DFT results

Compound; Symmetry; Case; Theory; Remark; Total (electronic + ionic) dielectric constant
C16H16CdN6O8; P-1; -; r2SCAN and r2SCAN+rVV10; -; 4.3
RhSiTe₃; R3̄; -; r2SCAN and r2SCAN+rVV10; -; 16.0
Bi₂Ca₂Mg; Cmc2₁; -; r2SCAN and r2SCAN+rVV10; -; 19.2
CaIO₆RbSr; R3; -; DFT-PBEsol; -; 9.3
CdP₄; P2₁/c; -; DFT-r2SCAN; -; 22.0
MgZnS2; P-4m2; +2% biaxial strain in the (001) plane, other dimensions held; DFT-PBEsol; -; 8.3
BBiS₄Sn; P2₁; -; r2SCAN and r2SCAN+rVV10; -; 26.8
La₂O₆ScY; P1; -; DFT-PBEsol; -; 17.1
BeBrI₃Na₂; Cm; -; DFT-r2SCAN; -; 6.1
HfN₂Sr; P4/nmm; -; DFT-r2SCAN; -; 23.2
TaNbCo2Si2; P-4m2; +0.75% biaxial strain in the (001) plane; DFT-PBEsol; doubtful; 31.5
AlCs₂F₆Na; Fm3̄m; -; DFT-PBEsol; -; 7.5